DFT results

## cubic perovskite HgCsF3
PBEsol results
me*: 0.31 m_e

## ZrThN2S (P3m1)
r2SCAN results
me*: 0.53 m_e

## cubic potassium fluorosilicate (Fm-3m)
PBE results
me*: 0.57 m_e

## Al3PAs2 (P3m1), -1% biaxial strain in the (10-10) plane
LDA results
me*: 0.32 m_e

## ordered Sc0.5Al0.5N (R3m), +0.8% uniaxial strain along [1-100]
LDA results
remark: doubtful: the k-points may have missed a band edge, or a crossing of bands
me*: 1.73 m_e

## scandium tantalate (I-4m2)
PBE results
remark: doubtful
me*: 0.50 m_e

## ZrSiC2 (P3m1)
r2SCAN results
remark: doubtful
me*: 0.26 m_e

## indium gallium aluminum phosphide InGaAl2P4 (Pm), 1 + 1 superlattice
PBEsol results
remark: doubtful
me*: 0.37 m_e

## ScSeI (Pmmn)
r2SCAN+rVV10 results
me*: 1.65 m_e

## SnI2·2H2O (I-4m2)
r2SCAN results
me*: 0.24 m_e

## calcium cyanamide (R-3m)
PBEsol results
me*: 0.60 m_e

## ZnSiN2 (R3m), +1.5% biaxial strain in the (0001) plane
PBE+D3(BJ) results
me*: 0.21 m_e

## B3As2Sb (P3m1)
PBEsol results
me*: 0.30 m_e

## silver bismuth disulfide (R-3m)
r2SCAN results
me*: 0.28 m_e

## ordered CdS0.5Se0.5 (P-4m2), +2% uniaxial strain along [001]
GLLB-SC results
me*: 0.13 m_e

## AlBN2 (R3m), +1.5% biaxial strain in the (0001) plane
PBEsol results
me*: 0.40 m_e

## hexagonal Na3Sb (P63/mmc)
revPBE results
me*: 0.08 m_e

## NbS2Cl2 (Cm)
r2SCAN+rVV10 results
me*: 0.81 m_e

## La2GeI2 (R-3m)
r2SCAN+D4 results
me*: 0.51 m_e

## perovskite KTO, at 10 GPa
LDA results
me*: 0.36 m_e
experiment: KTaO3 (perovskite, Pm-3m) at ambient pressure: electron mass = 0.69 m_e

## zinc-blende SiGe (F-43m), +1% biaxial strain in the (001) plane, other dimensions held
GFN1-xTB (tight binding) results
me*: 0.32 m_e

## magnesium orthosilicate (Fd-3m), at 5 GPa
BLYP results
me*: 0.41 m_e

## beta-cristobalite SiO2 (I-42d)
r2SCAN results
me*: 0.54 m_e
experiment: SiO2 (amorphous): electron mass = 0.5 m_e (film, tunnelling effective mass, thermally grown thin oxide, Fowler-Nordheim tunnelling)

## beryllium mercury sulfide BeHgS2 (R3m), +1.2% uniaxial strain along [0001]
LAK results
me*: 0.19 m_e

## YTaO4 (I41/amd)
PBE results
me*: 0.61 m_e

## zinc-blende InP (F-43m), +1.5% uniaxial strain along [001]
PBE results
me*: 0.03 m_e
experiment: unstrained InP (F-43m): electron mass = 0.077 m_e (at Γ)

## ordered Ge0.5Sn0.5O (P4mm), on the lattice of CdSnO2
r2SCAN+rVV10 results
me*: 0.28 m_e

## RbI (Pm-3m), on the lattice of CsI
PBEsol results
me*: 0.29 m_e
experiment: unstrained RbI (Fm-3m): electron mass = 0.72 m_e (polaron mass, cyclotron resonance)

## CuYOSe (P4/nmm)
r2SCAN results
me*: 0.33 m_e

## yttrium gold sulfide YAuS2 (P-421m)
r2SCAN results
me*: 0.34 m_e

## AlB2N2P (I-4m2), +2.4% biaxial strain in the (001) plane, other dimensions held
LDA results
me*: 0.36 m_e

## 3R-silver aluminum oxide
PBE results
me*: 0.27 m_e